Formula, Symmetry, Theory, Result
MgCaO2, R-3m, SevenNet-0 (machine-learned potential), "conventional cell volume (hexagonal axes, Z = 3) 142.9 Å³; volume per atom 11.91 Å³"
Mg2BeCdS4, R3m, r²SCAN, conventional cell volume (hexagonal axes) 1018 Å³; number of atoms in the cell 48; volume per atom 21.21 Å³
BaSrAuP, F-43m, DFT-LDA, conventional cell volume 425.4 Å³; number of atoms in the cell 16; volume per atom 26.59 Å³
AgInSeTe, I212121, DFT-LDA, conventional cell volume (Z = 4) 474.5 Å³
ordered Cs0.5Li0.5N3, Cmcm, r²SCAN+rVV10, conventional cell volume (32 atoms) 596.2 Å³; volume per atom 18.63 Å³
Cs2PoSeS, C2/m, r²SCAN, conventional cell volume (20 atoms) 742.8 Å³; volume per atom 37.14 Å³
Nb6PtGa, Pm-3, r²SCAN, conventional cell volume (Z = 1) 137.9 Å³; volume per atom 17.24 Å³
PdCuIr4, P4/mmm, GGA-PBE, conventional cell volume (Z = 1) 102.3 Å³